According to r2SCAN+rVV10, amorphous In64Sn18Zn13Si5 oxide (remark: a learned potential made the glass) has a vibrational contribution to the entropy at 300 K of 2.59 k_B per atom and a ZPE of 64.0 meV/atom.
At the r2SCAN+rVV10 level, amorphous Zr59Y31Ta10 oxide (remark: a learned potential made the glass) shows a vibrational contribution to the entropy at 300 K of 2.35 k_B per atom and a ZPE of 66.2 meV/atom.
According to r2SCAN+rVV10, amorphous tin tungsten gallium oxide (Sn<sub>0.79</sub>W<sub>0.13</sub>Ga<sub>0.08</sub>O<sub>2.09</sub>) (remark: a learned potential made the glass) has a vibrational contribution to the entropy at 300 K of 2.39 k_B per atom and a ZPE of 70.3 meV/atom.
According to r2SCAN+rVV10, a-HfLaSiAlON (23.3 at.% Hf, 9.2 at.% La, 5.6 at.% Si, 2 at.% Al, 29.9 at.% O and 29.9 at.% N) (remark: a learned potential made the glass) has a vibrational contribution to the entropy at 300 K of 2.49 k_B per atom and a ZPE of 70.4 meV/atom.
At the r2SCAN+rVV10 level, amorphous tantalum aluminum hafnium oxide (Al/(Ta+Al+Hf) = 0.31, Hf/(Ta+Al+Hf) = 0.29) (remark: a learned potential made the glass) shows a vibrational contribution to the entropy at 300 K of 2.20 k_B per atom and a ZPE of 75.9 meV/atom.
According to r2SCAN+rVV10, a-Ge-Te-Ag-Se (31 at.% Te, 17 at.% Ag and 5 at.% Se, balance Ge) (remark: a learned potential made the glass) has a vibrational contribution to the entropy at 300 K of 5.30 k_B per atom and a ZPE of 22.3 meV/atom.
According to r2SCAN+rVV10, a-HfSrON (27.9 at.% Hf, 10.9 at.% Sr, 50.2 at.% O and 11 at.% N) (remark: a learned potential made the glass) has a vibrational contribution to the entropy at 300 K of 2.73 k_B per atom and a ZPE of 62.2 meV/atom.
According to r2SCAN+rVV10, a-Se-Ga-S-Ge (23 at.% Ga, 13 at.% S and 10 at.% Ge, balance Se) (remark: a learned potential made the glass) has a vibrational contribution to the entropy at 300 K of 4.47 k_B per atom and a ZPE of 30.9 meV/atom.
According to r2SCAN+rVV10, amorphous Zn42Sn31Zr22In5 oxide (remark: a learned potential made the glass) has a vibrational contribution to the entropy at 300 K of 2.51 k_B per atom and a ZPE of 64.0 meV/atom.
At the r2SCAN+rVV10 level, amorphous titanium zinc tantalum oxide (Ti<sub>0.76</sub>Zn<sub>0.17</sub>Ta<sub>0.07</sub>O<sub>1.865</sub>) (remark: a learned potential made the glass) shows a vibrational contribution to the entropy at 300 K of 2.18 k_B per atom and a ZPE of 72.5 meV/atom.
According to r2SCAN+rVV10, a-S-Si-Ag (24 at.% Si and 20 at.% Ag, balance S) (remark: a learned potential made the glass) has a vibrational contribution to the entropy at 300 K of 3.73 k_B per atom and a ZPE of 46.2 meV/atom.
According to r2SCAN+rVV10, amorphous hafnium silicon aluminum oxide (Si/(Hf+Si+Al) = 0.35, Al/(Hf+Si+Al) = 0.21) (remark: a learned potential made the glass) has a vibrational contribution to the entropy at 300 K of 2.02 k_B per atom and a ZPE of 85.1 meV/atom.
According to r2SCAN, amorphous Fe-B-Co alloy (35 at.% B and 7 at.% Co, balance Fe) (remark: a learned potential made the glass) has a vibrational contribution to the entropy at 300 K of 2.56 k_B per atom and a ZPE of 58.9 meV/atom.
At the r2SCAN+rVV10 level, amorphous zinc tin gallium oxide (Sn/(Zn+Sn+Ga) = 0.39, Ga/(Zn+Sn+Ga) = 0.08) (remark: a learned potential made the glass) shows a vibrational contribution to the entropy at 300 K of 2.57 k_B per atom and a ZPE of 63.6 meV/atom.
At the r2SCAN+rVV10 level, amorphous Zn51Sn28Ga21 oxide (remark: a learned potential made the glass) shows a vibrational contribution to the entropy at 300 K of 2.56 k_B per atom and a ZPE of 64.1 meV/atom.
According to r2SCAN+rVV10, a-S-Te-Ge (14 at.% Te and 5 at.% Ge, balance S) (remark: a learned potential made the glass) has a vibrational contribution to the entropy at 300 K of 4.21 k_B per atom and a ZPE of 38.8 meV/atom.
According to r2SCAN+rVV10, amorphous gallium indium tin zinc oxide (In/(Ga+In+Sn+Zn) = 0.36, Sn/(Ga+In+Sn+Zn) = 0.11, Zn/(Ga+In+Sn+Zn) = 0.08) (remark: a learned potential made the glass) has a vibrational contribution to the entropy at 300 K of 2.49 k_B per atom and a ZPE of 66.0 meV/atom.
At the r2SCAN+rVV10 level, amorphous C58H32Si10 at 2.470 g/cm³ (remark: a learned potential made the glass; the glass is under strong stress) shows a vibrational contribution to the entropy at 300 K of 0.674 k_B per atom and a ZPE of 202 meV/atom.
At the r2SCAN+rVV10 level, amorphous Si50K29P21 oxide (remark: a learned potential made the glass) shows a vibrational contribution to the entropy at 300 K of 2.20 k_B per atom and a ZPE of 93.6 meV/atom.
At the r2SCAN level, amorphous Fe-B-Co alloy (33 at.% B and 25 at.% Co, balance Fe) (remark: a learned potential made the glass) shows a vibrational contribution to the entropy at 300 K of 2.66 k_B per atom and a ZPE of 57.2 meV/atom.
According to r2SCAN+rVV10, amorphous tantalum yttrium lanthanum oxide (Y/(Ta+Y+La) = 0.22, La/(Ta+Y+La) = 0.19) (remark: a learned potential made the glass) has a vibrational contribution to the entropy at 300 K of 2.57 k_B per atom and a ZPE of 66.7 meV/atom.
At the r2SCAN+rVV10 level, a-Al-Y-La-O (cation ratio Al:Y:La = 62:31:7) (remark: a learned potential made the glass) shows a vibrational contribution to the entropy at 300 K of 2.02 k_B per atom and a ZPE of 78.4 meV/atom.
At the r2SCAN+rVV10 level, a-Se-Te-Si (26 at.% Te and 24 at.% Si, balance Se) (remark: a learned potential made the glass) shows a vibrational contribution to the entropy at 300 K of 4.75 k_B per atom and a ZPE of 33.2 meV/atom.
According to r2SCAN, amorphous Fe-Co-P alloy (26 at.% Co and 11 at.% P, balance Fe) (remark: a learned potential made the glass) has a vibrational contribution to the entropy at 300 K of 3.50 k_B per atom and a ZPE of 38.2 meV/atom.